{"formula": "IrPt2", "case": "(10-10) slab, ~12 Å slab cut parallel to {211} of the cubic parent structure, with Ni occupying the outermost Pt sites", "xc": "PBEsol+DMFT", "electronic heat capacity coefficient γ [mJ/(mol K²)]": 14.769}
{"formula": "La2Pd4PtSn3", "sg": "P-4m2, #115", "xc": "r2SCAN", "energy above hull [meV/atom]": 80, "cohesive energy [eV/atom]": 4.78, "states at Fermi level [per eV per atom]": 0.56, "unenhanced Sommerfeld coefficient [mJ/(mol K²)]": 13.1, "density [g/cm³]": 9.50, "formation energy with spin-orbit coupling [eV/atom]": -0.799}
{"formula": "Hf3FeN", "sg": "Cmcm, #63", "xc": "r2SCAN", "energy above hull [meV/atom]": 32, "cohesive energy [eV/atom]": 6.58, "states at Fermi level [per eV per atom]": 0.57, "unenhanced Sommerfeld coefficient [mJ/(mol K²)]": 6.65, "density [g/cm³]": 12.88, "formation energy with spin-orbit coupling [eV/atom]": -0.878}
{"formula": "a-SiOH (atomic ratio Si:O:H = 78:10:12, density 2.380 g/cm³)", "xc": "r2SCAN+rVV10", "remark": "a learned potential made the glass", "vibrational entropy at 300 K [k_B per atom]": 2.16, "zero-point energy [meV/atom]": 83.1}
{"formula": "rock-salt CaTe", "xc": "PBEsol", "mean linear thermal expansion coefficient at 300 K [10⁻⁶/K]": 15.55, "mean Grüneisen parameter at 300 K": 1.478, "heat capacity at constant pressure at 300 K [J/(mol K)]": 49.22, "entropy at 298.15 K [J/(mol K)]": 80.76, "lab value": "standard entropy 80.8 J/(mol K) (B1, 298.15 K)"}
{"formula": "SrNbWO6", "sg": "P4/nmm, #129", "xc": "PET-MAD, harmonic, on a structure that the potential relaxed and DFT didn't", "ratio of the lowest phonon gap's upper edge to its lower (1 if there is no gap) by a learned potential": 1.04, "zero-point energy by a learned potential [meV per atom]": 59.4, "vibrational entropy at 298 K by a learned potential [J/(mol K)]": 192.6}
{"formula": "Ti2VGa", "sg": "P42/mmc, #131", "xc": "r2SCAN", "energy above hull [meV/atom]": 35, "cohesive energy [eV/atom]": 4.53, "states at Fermi level [per eV per atom]": 1.04, "unenhanced Sommerfeld coefficient [mJ/(mol K²)]": 9.80, "density [g/cm³]": 5.78}
{"formula": "MnPd6Ag5", "sg": "Cmmm, #65", "xc": "r2SCAN", "energy above hull [meV/atom]": 25, "cohesive energy [eV/atom]": 3.66, "states at Fermi level [per eV per atom]": 0.34, "unenhanced Sommerfeld coefficient [mJ/(mol K²)]": 9.7, "density [g/cm³]": 10.78}